BeMn2O8 in P-3m1 / rVV10 / unit cell volume: 138.8 Å³ / number of formula units Z: 1 / volume per atom: 12.62 Å³
Y2ScN2 in Cm / rMS-RPBEl / unit-cell volume (Z = 4): 345.7 Å³ / volume per atom: 17.28 Å³